Within r2SCAN+U, KNa2LiFe2Ti2Si8O24 (space group Cc, no. 9) is found to have a cell volume V (160 atoms) of 1858 Å³. Within r2SCAN+rVV10, CaBi2O4 (space group C2/m, no. 12) is found to have a unit-cell volume of 236.6 Å³ and a number of formula units Z of 2. BaPt (space group P63/mmc, no. 194) was studied in r2SCAN meta-GGA, where its volume of the conventional unit cell (4 atoms) equals 122.0 Å³. Pb2HgSe3 (space group P-3m1, no. 164) was studied in DFT-LDA, where its volume of the unit cell equals 152.3 Å³ and its number of atoms in the cell equals 6.